| Compound | Space group | Case | Theory | Remark | Result |
|---|---|---|---|---|---|
| orthorhombic PaRhKS<sub>3</sub> | Cmcm | - | DFT (r2SCAN) | - | V<sub>zz</sub>(K) 0.99 ×10²¹ V/m²; K quadrupolar asymmetry parameter η<sub>Q</sub> 0.54; absolute value of the nuclear quadrupole coupling constant of potassium 1.44 MHz; highest-frequency K NQR line 0.756 MHz; V<sub>zz</sub>(Rh) -13.1 ×10²¹ V/m²; Rh quadrupolar asymmetry parameter η<sub>Q</sub> 0.75 |
| orthorhombic GaSr<sub>3</sub>P<sub>3</sub> (201) surface | Cmce | terminated by Sr over P, P, Sr and Ga, from the bulk band edges | r2SCAN+rVV10 | - | surface IP 3.96 eV |
| tetragonal Al<sub>5</sub>NbW<sub>2</sub> | I4/mmm | - | DFT (PBEsol) | without LO-TO splitting | top zone-centre optical mode 356 1/cm |
| monoclinic HfNaRbTe<sub>3</sub> | C2/c | - | r2SCAN+rVV10 | - | average Bader charge of Rb 0.82 e; average Bader charge of Na 0.84 e; average Bader charge of Hf 1.83 e; average Bader charge of Te -1.16 e |
| orthorhombic BiSc<sub>2</sub>SbO<sub>8</sub> (010) surface | Cmmm | 10.4 Å film | DFT-LDA | - | surface electron affinity 7.04 eV |
| trigonal SnYRbBr<sub>6</sub> | P312 | - | DFT (PBEsol) | - | electron band mass 1.50 m_0 |
| cubic ZnIrRhFe | F-43m | - | DFT (r2SCAN) | - | magnetic moment at the Fe site 3.37 Bohr magnetons; magnetic moment at the Rh site 0.57 Bohr magnetons; magnetic moment at the Ir site 0.51 Bohr magnetons |
| triclinic IrAgCa<sub>2</sub>O<sub>6</sub> | P1 | - | DFT (r2SCAN) | - | single-crystal elastic constant C44 35.9 GPa; single-crystal elastic constant C55 38.8 GPa; single-crystal elastic constant C66 48.5 GPa; single-crystal elastic constant C14 16.2 GPa; single-crystal elastic constant C15 -9.0 GPa; single-crystal elastic constant C16 1.6 GPa |
| triclinic NpKH<sub>2</sub>Br<sub>8</sub> | P-1 | - | r2SCAN+rVV10 | - | electron band mass 4.70 m_0 |
| orthorhombic NiTaCs<sub>2</sub>S<sub>4</sub> | Fddd | - | r2SCAN+rVV10 | - | density of states effective mass for electrons 15 m_0; electron effective density of states (Nc) at room temperature 1.5e+21 per cm³; CB1–CB2 separation within the CBM spin channel 1.19 eV; hole mass 10 m_0; hole DOS mass m<sub>dh</sub> 12 m_0; N<sub>V</sub> (300 K) 1.1e+21 per cm³ |
| monoclinic Ga<sub>3</sub>NiCa<sub>2</sub> | Cm | - | DFT (r2SCAN) | - | enthalpy of formation -0.51 eV atom⁻¹ |
| monoclinic RbLiAcCl5 | C2/c | - | r2SCAN+rVV10 | - | energy above the convex hull 130 meV per atom; atomization energy per atom 4.09 eV atom⁻¹; density ρ 3.14 g cm⁻³; ΔH<sub>f</sub> (incl. SOC) -2.482 eV atom⁻¹ |